First-principles data

SrWN3 (#14)
functional: r²SCAN+rVV10
unit cell volume: 291.8 Å³
number of atoms in the cell: 20
volume per atom: 14.59 Å³

MoW3S4Se4 (#6)
functional: HSE06+D3
volume of the conventional unit cell (12 atoms): 228.7 Å³